Compound  Space group  Case  experiment  Functional  Work function [eV]
TmRh3C  Pm-3m  (111) surface, ending in C over TmRh3  -  DFT-r2SCAN  4.5
Ni2CuIn  I4/mmm  (100) surface, 7.7 Å film  -  DFT-r2SCAN  4.5
Zr2CuGe4  Cmcm  (010) surface  -  DFT-r2SCAN  4.2
GeTiTe3  -  I substituting for Te in a sheet, 1 in 24  -  optB86b-vdW  4.6
MgLaPd2Al  P4/nmm  (100) surface, 10.7 Å film  -  MVS  3.5
(010) dinickel silicide surface  Pmmn  d_slab = 5.6 Å  Ni2Si (Pnma): work function 4.94 eV  MGGAC  5.1
(010) Ta2Se3 surface  P21/m  d_slab = 6.7 Å  -  DFT-PBEsol  4.7
VCo3  Pm-3m  (111) surface, ending in VCo3 over VCo3  -  DFT-r2SCAN  5.0
(201) LiNb6Ir surface  Pm-3  -  -  DFT-r2SCAN  3.7
Mn5Ge2  Ibam  (010) surface, ending in Mn over Mn and Ge  -  DFT-r2SCAN  4.1
(021) Cu3NiO6 surface  Cmmm  -  -  DFT-r2SCAN  6.4
(001) Ba3Ti2O6 surface  I4/mmm  -  -  DFT-r2SCAN  2.0
(100) Ba2Pt2In surface  C2/c  d_slab = 10.1 Å  -  DFT-r2SCAN  2.3
(201) Mo3GaSi5 surface  C2  -  -  DFT-r2SCAN  4.5
(001) CeCo2Ge2 surface  I4/mmm  Ge-terminated, with 2 Co beneath  -  DFT-r2SCAN  4.8
(20-1) YSc2 surface  C2/m  Y-terminated, with 2 Sc beneath  -  DFT-r2SCAN  3.6
Zr6C2N  -  (101) film, about 10 Å thick ({301} on the underlying tetragonal axes)  -  WC  3.2
(111) Ho2Al3Si2 surface  C2/m  -  -  DFT-r2SCAN  4.2
(131) Sc6SeS5 surface  C2/m  -  -  r2SCAN+rVV10  2.8
(0001) RhCo4 surface  R-3m  d_slab = 10.1 Å  -  DFT-PBEsol  5.0
(010) barium monosilicide surface  Cmcm  -  -  r2SCAN+rVV10  1.7
(101) Co4PdAl5 surface  P4/mmm  d_slab = 8.3 Å  -  r2SCAN+rVV10  4.2
(331) half-Heusler HfIrSb surface  -  Sb-terminated, with Ir beneath  -  DFT-r2SCAN  4.4
(10-10) Mg2B surface  P-3m1  terminated by 2 Mg, with MgB beneath  -  DFT-r2SCAN  3.4
(11-20) Cu6InSn surface  P-6m2  d_slab = 5.4 Å  -  DFT-r2SCAN  4.4
(111) CoNi surface  Pmma  -  -  DFT-r2SCAN  4.8
(110) Nb2WMo surface  Fm-3m  d_slab = 6.8 Å  -  DFT (LDA)  4.5
(0001) Hf2Au surface  P63/mmc  -  -  DFT-r2SCAN  3.9
(201) pyrite-type copper disulfide surface  -  -  -  DFT-r2SCAN  5.4
(0001) Mg2Ga surface  P-62c  terminated by half a layer of Ga, with Mg3Ga beneath  -  DFT-r2SCAN  3.7
(10-10) CrSi2-type niobium digermanide surface  -  terminated by half a layer of Nb, with 2 Ge beneath  -  DFT-r2SCAN  4.1
(10-12) Mn4FeGe3 surface  P-31m  -  -  DFT-r2SCAN  4.4